[r2SCAN meta-GGA] orthorhombic TiRh6Zn5 (#65): real part of the dielectric function at 633 nm = 3.2, ε_2 at 633 nm = 20
[r2SCAN meta-GGA] rhombohedral La6CoIr2Pt (#146): real part of the dielectric function at 633 nm = 0.38, ε_2 at 633 nm = 16
[r2SCAN meta-GGA] monoclinic Zr2Pd4Zn3 (#12): real part of the dielectric function at 633 nm = -0.31, ε_2 at 633 nm = 19
[r2SCAN meta-GGA] hexagonal SnNbSe2 (#194): real part of the dielectric function at 633 nm = 2.2, ε_2 at 633 nm = 11
[r2SCAN+rVV10] orthorhombic YB (#63): real part of the dielectric function at 633 nm = -2.1, ε_2 at 633 nm = 11
[r2SCAN meta-GGA] tetragonal Mn3Fe4 (#139): real part of the dielectric function at 633 nm = -1.4, ε_2 at 633 nm = 29
[r2SCAN meta-GGA] monoclinic ordered Mg0.5Zn0.5Pd2 (#12): real part of the dielectric function at 633 nm = -7.3, ε_2 at 633 nm = 14
[r2SCAN meta-GGA] hexagonal Ti2Co3Si (#194): real part of the dielectric function at 633 nm = 3.4, ε_2 at 633 nm = 24
[r2SCAN meta-GGA] Au5ZnSn (P4/mmm): real part of the dielectric function at 633 nm = -21, ε_2 at 633 nm = 15
[r2SCAN meta-GGA] Pt6SnTe2 (I4mm): real part of the dielectric function at 633 nm = 2.8, ε_2 at 633 nm = 32
[r2SCAN meta-GGA] Y2NiP2 (P63/mmc): real part of the dielectric function at 633 nm = 5.0, ε_2 at 633 nm = 10
[r2SCAN meta-GGA] Y3Mg2Au4 (Amm2): real part of the dielectric function at 633 nm = -4.4, ε_2 at 633 nm = 17